monoclinic PtGaSe [P21/c, #14]
functional: HSE06
total magnetic moment: 0.00 μB/formula unit

hexagonal Zr2CBi [P63/mmc, #194]
functional: r2SCAN
net moment: 0.00 μB/formula unit

cubic MnFeNi6 [Fm-3m, #225]
functional: LDA
magnetic moment: 9.49 μB per formula unit

monoclinic WO2
functional: RPBE
magnetic moment per formula unit: 0.00 μB

tetragonal HgZnI4 [I41cd, #110]
functional: r2SCAN
total magnetic moment per formula unit: 0.00 μB

orthorhombic Sc6Co5Rh [Cmmm, #65]
functional: r2SCAN
net magnetic moment: 0.31 μB/formula unit

rhombohedral CrSiS3 [R-3, #148]
functional: LDA
remark: not the ground state
magnetic moment: 3.0 μB per formula unit

rhombohedral Sr2Zr7O16 [R-3, #148]
functional: PBE0
net moment per formula unit: 0.00 μB

monoclinic Tb2Mo2C3 [C2/m, #12]
functional: r2SCAN
remark: 4f moments left out
net moment per formula unit: 0.00 μB

cubic Co2AlGe [Fm-3m, #225]
functional: r2SCAN
net moment: 1.34 μB per formula unit

tetragonal TaNbB2O8 [I-4m2, #119]
functional: r2SCAN+rVV10
magnetic moment: 0.00 μB/formula unit

rhombohedral Ba4Nb2TcO12 [R3m, #160]
functional: r2SCAN
net magnetic moment: 1.00 μB per formula unit

Co2AuIn [P4/mmm]
functional: r2SCAN+SOC
remark: another spin order may be lower
net moment: 2.99 μB/formula unit

Hf2PdPt5 [P-62m]
functional: r2SCAN
magnetic moment per formula unit: 0.00 μB

tetragonal LaCoBN [P4/nmm, #129]
functional: PBE
total spin moment per formula unit: 0.00 μB

Ti3Ni13 [P-6m2]
functional: PBEsol
magnetic moment per formula unit: 2.02 μB